DFT results

| formula | symmetry | method | alloy formation enthalpy from the I-42m parent compounds CdIn2GeAs4 and CdIn2GeSb4 [meV/atom] |
|---|---|---|---|
| CdIn2GeSb2As2 | Fmm2 | B1WC | 24.28 |